1. tetragonal Hf₂RhV (space group #123): CHGNet 0.3.0 (machine-learned potential) unit cell volume 70.50 Å³, number of formula units Z 1